Task: estimate the r²SCAN result for Pb6S3SeTe2 (C2/m).
Answer: unit cell volume (Z = 2) 712.6 Å³ and volume per atom 29.69 Å³

Q: What does MACE-MPA-0 (machine-learned potential) give for WMoRu6 (P-6m2)?
A: The unit cell volume (8 atoms) is 115.9 Å³ and the volume per atom is 14.48 Å³.

Q: What does r²SCAN+rVV10 give for Na2SrGeSe4 (No. 121)?
A: The unit cell volume is 431.4 Å³ and the number of formula units Z is 2.

Q: What does GGA-PBE give for the gallium sulfide Ga2S3 (No. 148)?
A: The unit cell volume (hexagonal axes, 30 atoms) is 582.1 Å³ and the volume per atom is 19.40 Å³.